DFT results

crystal; symmetry; theory; absolute difference between majority- and minority-spin VBM energies [eV]; conduction band edge splitting ΔEc between spin channels [eV]
K2EuP4O12; I-4; r²SCAN; 5.83; 0.06